- PdSiSe3 (space group C2/m), +2% uniaxial strain along [100]: DSH calculated VBM–CBM gap 2.20 eV
- Mg7Si8O22(O2) (space group C2/m), at 600 K: r2SCAN 50% thermal conductivity accumulation frequency at 100 nm grain size 125 cm^-1, 90% thermal conductivity accumulation frequency at 100 nm grain size 447 cm^-1
- RhCs$_2$Cl$_2$Br$_4$ (space group I4/mmm): HSE06 largest on-site spin moment 0.731 μB
- ordered Fe$_3$Al$_{0.5}$Ga$_{0.5}$Si$_2$ (space group P6/mmm): rVV10 net magnetization 0.68 μ_B/atom
- TiCa$_2$O$_4$ (space group Pnma), no spin: r2SCAN E$_{form}$ -3.39 eV per atom
- Ni$_9$Mn$_2$Cr (space group P4/mmm): r2SCAN density of states at the Fermi level 0.56 per eV per atom
- orthorhombic YAlO$_3$(100)/cubic Ho$_2$O$_3$(110), fit 2: r²SCAN+rVV10 with HSE06 band edges (remark: 4f levels left out) barrier height for holes going from YAlO$_3$ to Ho$_2$O$_3$ -0.652 eV, barrier height for electrons going from Ho$_2$O$_3$ to YAlO$_3$ 1.17 eV
- AlZn$_5$Y$_6$ (space group Cmmm): r2SCAN plasma energy 3.27 eV, √⟨v_F²⟩ 3.29 ×10⁵ m/s, bulk resistivity × electron mean free path 17.3 ×10⁻¹⁶ Ω m², smallest principal plasma frequency 3.23 eV, highest plasma frequency ω$_p$ in any direction 3.30 eV, product of resistivity and electron mean free path along the most favourable axis 17.0 ×10⁻¹⁶ Ω m²
- an amorphous solid of 7.7% H, 50.2% N, 42.1% Si by atoms, at 2.9 g/cm³: r²SCAN+rVV10 (remark: a learned potential made the glass) specific heat capacity in the harmonic approximation at 500 K 0.997 J/(g K), specific heat capacity in the harmonic approximation at 600 K 1.07 J/(g K)
- ordered Cs$_{1.5}$Na$_{0.5}$ZnCl$_4$ (space group P$\bar{3}$m1): r²SCAN+rVV10 conduction-band density-of-states effective mass 0.43 mₑ, effective density of states in the conduction band at 300 K 7.1e+18 cm⁻³, E$_{CB2}$ − E$_{CB1}$ 0.88 eV, hole effective mass m$_h$* 7.3 mₑ, valence-band density-of-states effective mass 8.8 mₑ, effective density of states at the valence band edge at 300 K 6.5e+20 cm⁻³
- Mo$_5$Fe$_4$NaO$_{20}$ (space group P$\bar{1}$): r²SCAN+U conduction-band density-of-states effective mass 9.7 mₑ, effective density of states in the conduction band at 300 K 7.5e+20 cm⁻³, spacing of the two lowest conduction bands in the spin channel of the CBM 0.00 eV, valence-band density-of-states effective mass 8.2 mₑ, effective density of states at the valence band edge at 300 K 5.9e+20 cm⁻³, energy separation to the next valence band of the same spin 0.07 eV
- Sc2Ge (space group P63/mmc): r²SCAN-L N(E) within ~0.2 eV of E$_F$ 1.399 states/eV per atom
- amorphous Sb12Ge11Te77: r²SCAN with HSE06's shift (remark: a learned potential made the glass; this method failed a lab check: Tauc gap, between like materials) calculated E$_g$ (Tauc) 0.535 eV
- La2AgAu (space group Pm): r2SCAN CIE L* 80, a* 3, colour coordinate b* 16, metric chroma C*$_{ab}$ 17
- FeHf$_3$N (space group Cmcm): r2SCAN net magnetization 0.00 μ_B/atom
- WZn$_2$AgO$_6$ (space group P1): HSE06 maximum magnitude of the atomic-sphere moment μ(Ag) 0.49 μB, maximum magnitude of the atomic-sphere moment μ(O) 0.15 μB
- Zn$_3$HgBe$_3$Te$_7$ (space group R3m): SevenNet-0 (machine-learned potential) shear modulus (VRH average) 14.63 GPa, E$_{Hill}$ 39.72 GPa, elastic stiffness constant C$_{11}$ 68.69 GPa, elastic stiffness constant C$_{12}$ 36.65 GPa, elastic stiffness constant C$_{13}$ 32.01 GPa, elastic stiffness constant C$_{33}$ 79.77 GPa
- K5Ti3F14 (space group P4/mnc): r²SCAN+U ab-plane hole mass 42 mₑ
- cysteine (space group P2$_1$2$_1$2$_1$): r²SCAN+rVV10 minimum H–N interatomic distance 1.03 Å, minimum C–H interatomic distance 1.09 Å, minimum C–O interatomic distance 1.25 Å, minimum H–S interatomic distance 1.36 Å
- ordered Ba$_{0.5}$Sr$_{0.5}$NiS$_3$ (space group P$\bar{6}$m2), 1 + 1 superlattice: PET-OMat-S (machine-learned potential) E$_{form}$ -0.87 eV per atom
- CrAlLi$_4$O$_6$ (space group C2): r²SCAN+U shifted to the HSE06 gap RI (λ = 589 nm, ⊥ ab plane) 2.41, index of refraction for b-polarized light (589 nm) 2.83, refractive index for 589 nm light polarised parallel to the a-axis 3.06
- Cs$_2$UO$_{14}$N$_4$ (space group P2$_1$/c): r²SCAN+rVV10 calculated VBM–CBM gap 2.21 eV
- Cs2Ni3RhF12 (space group R-3m): r²SCAN+U E$_{form}$ -2.37 eV per atom
- InCo$_4$Nb (space group F$\bar{4}$3m): r2SCAN saturation magnetization 0.89 T, spin polarisation at the Fermi level -88 %
- triclinic MnC6H2O4N2·2H2O (space group P-1): r²SCAN+rVV10 Mn 3d orbital occupancy per atom 5.2, band center ε_3d − E$_{VBM}$ of occupied Mn states -1.81 eV, C 2p orbital occupancy per atom 2.1, band center ε_2p − E$_{VBM}$ of occupied C states -6.96 eV, O 2p orbital occupancy per atom 4.8, band center ε_2p − E$_{VBM}$ of occupied O states -5.01 eV
- barium fluorapatite (Ba$_5$(PO$_4$)$_3$F): r2SCAN NLO coefficient d$_{powder}$ 0.00 pm/V, maximum second-order NLO coefficient d for co-polarized fundamental and SH waves 0.00 pm/V
- Al$_5$Ag$_{12}$Ba$_2$ (space group R$\bar{3}$m): r2SCAN ρλ along the worst axis 21.9 ×10⁻¹⁶ Ω m²
- amorphous Ta50Ti22Ge20Nb8 oxide: r²SCAN+rVV10 (remark: a learned potential made the glass) specific heat capacity in the harmonic approximation at 100 K 0.158 J/(g K), specific heat capacity in the harmonic approximation at 150 K 0.234 J/(g K), specific heat capacity in the harmonic approximation at 200 K 0.293 J/(g K), specific heat capacity in the harmonic approximation at 250 K 0.339 J/(g K), specific heat capacity in the harmonic approximation at 300 K 0.373 J/(g K), specific heat capacity in the harmonic approximation at 400 K 0.420 J/(g K)
- Al$_4$Ni$_2$Mn (space group R$\bar{3}$m): PBEsol N(E) within ~0.2 eV of E$_F$ 0.643 states/eV per atom, electron spin polarization in an energy window around E$_F$ -65.29 %, largest on-site spin moment 1.897 μB, spin-orbit-induced magnetic anisotropy energy (positive for an easy axis) -0.023 meV per atom, K$_u$ -0.279 MJ/m³, orbital magnetic moment of the most magnetic element 0.029 μB
- potassium dicyanamide (space group P2$_1$/c): r2SCAN effective mass of electrons at an angle of 2° to the normal of the (100) plane 9.0 mₑ, electron effective mass at 2° from the c axis 30 mₑ
- Cu3InSe4 (space group I-42m): r2SCAN plasma energy 3.55 eV, √⟨v_F²⟩ 3.78 ×10⁵ m/s, bulk resistivity × electron mean free path 16.5 ×10⁻¹⁶ Ω m², smallest principal plasma frequency 3.40 eV, highest plasma frequency ω$_p$ in any direction 3.83 eV, product of resistivity and electron mean free path along the most favourable axis 14.3 ×10⁻¹⁶ Ω m²
- BaSrCu2Sb2 (space group P-3m1): r²SCAN+rVV10 density of states at the Fermi level 0.061 per eV per atom